[r²SCAN] orthorhombic SrPdAl3 (Cmcm, orthorhombic): avg. Bader charge (Sr) = 1.33 e, avg. Bader charge (Pd) = -2.41 e, avg. Bader charge (Al) = 0.36 e
[r2SCAN+rVV10] cubic Fr2LiBiI6 (Fm-3m, cubic): avg. Bader charge (Fr) = 0.85 e, avg. Bader charge (Li) = 0.91 e, avg. Bader charge (Bi) = 1.23 e, avg. Bader charge (I) = -0.64 e
[r2SCAN+U] monoclinic CeYCl5 (P21/m, monoclinic): avg. Bader charge (Ce) = 1.82 e, avg. Bader charge (Y) = 1.98 e, avg. Bader charge (Cl) = -0.76 e
[r²SCAN] monoclinic Y2ZnO4 (C2/m, monoclinic): avg. Bader charge (Y) = 2.22 e, avg. Bader charge (Zn) = 1.21 e, avg. Bader charge (O) = -1.41 e
[r2SCAN+U] BaCaNiF6 (P-31c): avg. Bader charge (Ba) = 1.76 e, avg. Bader charge (Ca) = 1.67 e, avg. Bader charge (Ni) = 1.48 e, avg. Bader charge (F) = -0.82 e
[r2SCAN+rVV10] monoclinic Ba2Bi2S5 (C2/m, monoclinic): avg. Bader charge (Ba) = 1.49 e, avg. Bader charge (Bi) = 1.37 e, avg. Bader charge (S) = -1.14 e
[r2SCAN+rVV10] orthorhombic KTlAsSe3 (Pmmn, orthorhombic): avg. Bader charge (K) = 0.82 e, avg. Bader charge (Tl) = 0.57 e, avg. Bader charge (As) = 0.53 e, avg. Bader charge (Se) = -0.64 e
[r²SCAN] hexagonal Y3RuAl3Sn2 (P-62m, hexagonal): avg. Bader charge (Y) = 1.60 e, avg. Bader charge (Ru) = -3.30 e, avg. Bader charge (Al) = 0.85 e, avg. Bader charge (Sn) = -2.02 e
[r2SCAN+rVV10] monoclinic K2Ag2HgCl6 (C2/m, monoclinic): avg. Bader charge (K) = 0.85 e, avg. Bader charge (Ag) = 0.60 e, avg. Bader charge (Hg) = 0.91 e, avg. Bader charge (Cl) = -0.63 e
[r²SCAN] rhombohedral Sc4Co3Pt (R-3m, rhombohedral): avg. Bader charge (Sc) = 1.50 e, avg. Bader charge (Co) = -1.27 e, avg. Bader charge (Pt) = -2.19 e
[r²SCAN] V4GeAsN2 (P-6m2): avg. Bader charge (V) = 1.32 e, avg. Bader charge (Ge) = -0.82 e, avg. Bader charge (As) = -0.96 e, avg. Bader charge (N) = -1.75 e
[r²SCAN] BaSrAgAu (F-43m): avg. Bader charge (Ba) = 1.15 e, avg. Bader charge (Sr) = 1.33 e, avg. Bader charge (Ag) = -1.07 e, avg. Bader charge (Au) = -1.41 e